DFT results

Within r2SCAN, Cd2Lu (No. 191) is found to have a cell volume V (Z = 1) of 69.18 Å³.
NaRuS2 (No. 164) was studied in LDA, where its cell volume V (Z = 1) equals 68.44 Å³.